First-principles data

ReSmBa2O6 [Fm-3m] was studied in r²SCAN, where its bulk modulus B0 equals 151 GPa. Co7Ag [P-6m2] was studied in SevenNet-l3i5 (machine-learned potential), where its bulk modulus B0 equals 182 GPa. Within r²SCAN, In5ScLa4 [P4/mmm] is found to have a bulk modulus B0 of 54 GPa. RbSc3F10 [Pmma] was studied in r²SCAN, where its bulk modulus B0 equals 45 GPa. SnMgRb2Te4 [I-42m] was studied in r2SCAN+rVV10, where its bulk modulus B0 equals 20 GPa. Within r2SCAN+U, Mo6LiCl13 [P-1] is found to have a bulk modulus B0 of 8 GPa. Within r²SCAN, Fe3Ta2Hf [P4/mmm] is found to have a bulk modulus B0 of 187 GPa. Within r²SCAN, GaPt4Cr3 [P4/mmm] is found to have a bulk modulus B0 of 196 GPa. AlYF6 [Fm-3m] was studied in PET-MAD-S 1.6+D3(BJ) (machine-learned potential), where its bulk modulus B0 equals 97 GPa. Within r²SCAN, InCo2Sm6 [Immm] is found to have a bulk modulus B0 of 48 GPa. Within r²SCAN, Mo4N3 [Imm2] is found to have a bulk modulus B0 of 356 GPa. Within PBEsol, InTa6Sb [Pm-3] is found to have a bulk modulus B0 of 193 GPa. Y12Co5Al [Immm] was studied in r²SCAN, where its bulk modulus B0 equals 56 GPa. ScHfB4 [P6/mmm] was studied in PET-OMAD-S (machine-learned potential), where its bulk modulus B0 equals 200 GPa. IrPt2AgO6 [R3] was studied in PBEsol, where its bulk modulus B0 equals 170 GPa. Tc2CuTlO8 [C2/m] was studied in r²SCAN, where its bulk modulus B0 equals 23 GPa.